DFT results

Y2Ru (P-62m)
functional: r²SCAN
450 nm reflectance: 58 %
550 nm reflectance: 56 %
633 nm reflectance: 54 %
650 nm reflectance: 54 %

Nb$_{2}$TaScC$_{4}$ (P2/m)
functional: r²SCAN
450 nm reflectance: 41 %
550 nm reflectance: 35 %
633 nm reflectance: 32 %
650 nm reflectance: 32 %

AuRu$_{2}$Hf$_{3}$ (P4/mmm)
functional: r²SCAN
450 nm reflectance: 41 %
550 nm reflectance: 48 %
633 nm reflectance: 52 %
650 nm reflectance: 54 %

Ga$_{3}$Rh$_{4}$Mg (R-3m)
functional: r²SCAN
450 nm reflectance: 48 %
550 nm reflectance: 48 %
633 nm reflectance: 50 %
650 nm reflectance: 50 %

Fe$_{3}$Ti (Fm-3m)
functional: r²SCAN
450 nm reflectance: 55 %
550 nm reflectance: 53 %
633 nm reflectance: 51 %
650 nm reflectance: 51 %

Ga$_{2}$Pd$_{8}$Te (C2/m)
functional: r²SCAN
450 nm reflectance: 49 %
550 nm reflectance: 54 %
633 nm reflectance: 56 %
650 nm reflectance: 56 %

PtPd$_{6}$Hf (P4/mmm)
functional: r²SCAN
450 nm reflectance: 59 %
550 nm reflectance: 59 %
633 nm reflectance: 55 %
650 nm reflectance: 54 %

Ga$_{2}$Pt$_{3}$As (Cmcm)
functional: r²SCAN
450 nm reflectance: 51 %
550 nm reflectance: 54 %
633 nm reflectance: 57 %
650 nm reflectance: 57 %